Within r²SCAN+U+rVV10, cubic double perovskite Cs2AgFeBr6 is found to have a conduction-band density-of-states effective mass of 1.6 m0, an effective density of states in the conduction band at 300 K of 5.2e+19 cm^-3, an energy offset of the next same-spin conduction band of 0.19 eV, a valence-band hole effective mass of 0.58 m0, a hole density-of-states effective mass of 1.3 m0 and a valence band effective density of states N_v at 300 K of 3.9e+19 cm^-3.
HfTiFe2Ir2Al2 in P-4m2, tetragonal was studied in r²SCAN, where its stiffness matrix element C11 equals 405 GPa, its stiffness matrix element C12 equals 122 GPa, its stiffness matrix element C13 equals 138 GPa, its stiffness matrix element C33 equals 394 GPa, its stiffness matrix element C44 equals 141 GPa and its stiffness matrix element C66 equals 130 GPa.